Computed values

crystal; space group; method; result
La2O7U2; Fd-3m, #227; r2SCAN+U shifted to the HSE06 gap; "long-wavelength index of refraction 2.21; clamped-ion dielectric permittivity ε(∞) 4.90; index of refraction at 589 nm 2.00; direct absorption onset at α = 1 μm⁻¹ 1.04 eV; calculated blueshift of the absorption onset from the bandgap 0.11 eV; direct absorption onset at α = 10 μm⁻¹ 5.25 eV"
GaVO3; Cmcm; r2SCAN+U shifted to the HSE06 gap; "long-wavelength index of refraction 2.07; clamped-ion dielectric permittivity ε(∞) 4.29; index of refraction at 589 nm 2.12; birefringence Δn at long wavelengths 0.071; birefringence at 589 nm 0.079; constringence 31"
CrO6SbZr; P42nm, #102; r2SCAN+U shifted to the HSE06 gap; "long-wavelength index of refraction 2.04; clamped-ion dielectric permittivity ε(∞) 4.17; index of refraction at 589 nm 2.08; birefringence Δn at long wavelengths 0.127; birefringence at 589 nm 0.134; constringence 35"
O8P2RaW; C2/m, #12; r2SCAN+U shifted to the HSE06 gap; "long-wavelength index of refraction 1.79; clamped-ion dielectric permittivity ε(∞) 3.21; index of refraction at 589 nm 1.82; birefringence Δn at long wavelengths 0.058; birefringence at 589 nm 0.066; direct absorption onset at α = 1 μm⁻¹ 3.58 eV"
BiRaTl; P3m1, #156; r2SCAN+rVV10 shifted to the HSE06 gap; "long-wavelength index of refraction 4.39; clamped-ion dielectric permittivity ε(∞) 19.3; index of refraction at 589 nm 4.32; birefringence Δn at long wavelengths 0.878; birefringence at 589 nm 0.316; direct absorption onset at α = 1 μm⁻¹ 1.00 eV"
Fe2IrCl8; Cm; r2SCAN+U+rVV10 shifted to the HSE06 gap; "long-wavelength index of refraction 2.11; clamped-ion dielectric permittivity ε(∞) 4.43; index of refraction at 589 nm 2.33; birefringence Δn at long wavelengths 0.286; birefringence at 589 nm 1.370; direct absorption onset at α = 1 μm⁻¹ 1.68 eV"
Nb2Se4Si; P21/c, #14; r2SCAN+rVV10 shifted to the HSE06 gap; "long-wavelength index of refraction 3.80; clamped-ion dielectric permittivity ε(∞) 14.5; index of refraction at 589 nm 4.04; birefringence Δn at long wavelengths 1.241; birefringence at 589 nm 1.340; direct absorption onset at α = 1 μm⁻¹ 0.60 eV"
In3O7P; R3m, #160; r2SCAN shifted to the HSE06 gap; "long-wavelength index of refraction 1.77; clamped-ion dielectric permittivity ε(∞) 3.12; index of refraction at 589 nm 1.80; birefringence Δn at long wavelengths 0.030; birefringence at 589 nm 0.031; constringence 35"
CrFeLi2O4; P-1, #2; r2SCAN+U shifted to the HSE06 gap; "long-wavelength index of refraction 2.08; clamped-ion dielectric permittivity ε(∞) 4.32; index of refraction at 589 nm 2.16; birefringence Δn at long wavelengths 0.194; birefringence at 589 nm 0.245; constringence 15"
B4O14Sr5Te; P4/mnc, #128; r2SCAN shifted to the HSE06 gap; "long-wavelength index of refraction 1.74; clamped-ion dielectric permittivity ε(∞) 3.01; index of refraction at 589 nm 1.75; birefringence Δn at long wavelengths 0.043; birefringence at 589 nm 0.046; constringence 57"
CrO4V; P21, #4; r2SCAN+U shifted to the HSE06 gap; "long-wavelength index of refraction 2.68; clamped-ion dielectric permittivity ε(∞) 7.16; index of refraction at 589 nm 3.09; birefringence Δn at long wavelengths 0.284; birefringence at 589 nm 0.504; direct absorption onset at α = 1 μm⁻¹ 2.16 eV"
KLiTmF5; P21/c; r2SCAN shifted to the HSE06 gap; "long-wavelength index of refraction 1.45; clamped-ion dielectric permittivity ε(∞) 2.11; index of refraction at 589 nm 1.46; birefringence Δn at long wavelengths 0.003; birefringence at 589 nm 0.003; constringence 110"
C10H14MnN4O8; P-1, #2; r2SCAN+rVV10 shifted to the HSE06 gap; "long-wavelength index of refraction 1.69; clamped-ion dielectric permittivity ε(∞) 2.84; index of refraction at 589 nm 1.72; birefringence Δn at long wavelengths 0.333; birefringence at 589 nm 0.361; direct absorption onset at α = 1 μm⁻¹ 2.73 eV"
C10H14N4O2; Cc, #9; r2SCAN+rVV10 shifted to the HSE06 gap; "long-wavelength index of refraction 1.72; clamped-ion dielectric permittivity ε(∞) 2.94; index of refraction at 589 nm 1.75; birefringence Δn at long wavelengths 0.049; birefringence at 589 nm 0.058; constringence 32"
BrI3Mn2; P3m1, #156; r2SCAN+U+rVV10 shifted to the HSE06 gap; "long-wavelength index of refraction 2.13; clamped-ion dielectric permittivity ε(∞) 4.53; index of refraction at 589 nm 2.21; birefringence Δn at long wavelengths 0.055; birefringence at 589 nm 0.066; constringence 20"
PdClF2; P1; r2SCAN shifted to the HSE06 gap; "long-wavelength index of refraction 2.75; clamped-ion dielectric permittivity ε(∞) 7.57; index of refraction at 589 nm 3.69; birefringence Δn at long wavelengths 0.514; birefringence at 589 nm 1.561; direct absorption onset at α = 1 μm⁻¹ 1.65 eV"